| Crystal | Symmetry | Theory | Result |
|---|---|---|---|
| orthorhombic SrCaTiSnO$_{6}$ | Pmm2 | DFT-r2SCAN | unit cell volume (10 atoms) 126.4 Å³ |
| tetragonal strontium palladium platinum germanide (Sr$_{2}$PdPt$_{3}$Ge$_{4}$) | P$\bar{4}$m2 | DFT-r2SCAN | unit cell volume 196.8 Å³; number of formula units Z 1 |
| monoclinic gallium aluminum oxide (GaAlO$_{3}$) | P2/m | GAM | unit cell volume (Z = 2) 146.8 Å³ |
| tetragonal InBAs$_{2}$ | P$\bar{4}$m2 | PET-OMAD-S (machine-learned potential) | unit cell volume (4 atoms) 80.36 Å³; volume per atom 20.09 Å³ |
| AlB2-type NbB2 | P6/mmm | DFT-r2SCAN | unit cell volume 27.69 Å³; number of atoms in the cell 3; volume per atom 9.232 Å³ |
| trigonal indium gallium selenide (InGaSe$_{2}$) | P3m1 | PET-OMat-S+D3(BJ) (machine-learned potential) | unit cell volume 214.5 Å³; number of atoms in the cell 8; volume per atom 26.81 Å³ |
| tetragonal Ti-Fe-Rh compound Ti$_{3}$Fe$_{2}$Rh | P4/mmm | DFT-r2SCAN | unit cell volume (6 atoms) 82.44 Å³ |
| cubic La-Hg-Al compound LaHg$_{2}$Al | Fm$\bar{3}$m | DFT-r2SCAN | unit cell volume 391.0 Å³; number of formula units Z 4 |